Simulation summary

Formula, Space group, Case, Method, Remark, Result
Ga1 Mn1 Si1, I4/mmm, -, r2SCAN, -, Im ε_inter at ħω = 0.5 eV 17; Im ε_inter at ħω = 0.75 eV 15; Im ε_inter at ħω = 1 eV 16; Im ε_inter at ħω = 1.25 eV 10; Im ε_inter at ħω = 1.5 eV 6.8; Im ε_inter at ħω = 2 eV 7.1
Br1 I1 Rh2 Te2, Cm, T/K = 600, r2SCAN+rVV10, -, wavenumber below which vibrational modes carry 50% of the heat current 46 cm⁻¹; wavenumber below which vibrational modes carry 90% of the heat current 78 cm⁻¹
KY(SeO3)2, Pnma, -, r2SCAN, -, distance between the nearest selenium and oxygen atoms 1.69 Å; distance between the nearest yttrium and oxygen atoms 2.23 Å; distance between the nearest potassium and oxygen atoms 2.81 Å
germanium monosulfide, Imm2, -, r2SCAN+rVV10, elastically unstable, stiffness coefficient c11 89.3 GPa; stiffness coefficient c12 0.3 GPa; stiffness coefficient c13 38.2 GPa; stiffness coefficient c22 31.9 GPa; stiffness coefficient c23 -5.7 GPa; stiffness coefficient c33 34.6 GPa
Fe1 Ta7, Im3̄m, -, HSE12s, -, volume 17.2 Å³/atom
Fe1 Mn2 N1 Sn1, P4/mmm, -, r2SCAN, -, Vzz(Sn) 5.60 ×10²¹ V/m²; quadrupole asymmetry parameter for tin 0.45; Vzz(N) -0.65 ×10²¹ V/m²; quadrupole asymmetry parameter for nitrogen 0.50; magnitude of e²qQ/h at the N site 0.321 MHz; highest nuclear quadrupole resonance frequency of nitrogen 0.280 MHz
zinc-blende gallium arsenide, -, (O_As + O_As) complex, r2SCAN, the host may rearrange around O_As–O_As(0), ε(2+/0) − Ev 0.04 eV
Bi1 H1 Rb1 Y1, R3m, -, PET-OMAD-S (machine-learned potential), -, K0 15 GPa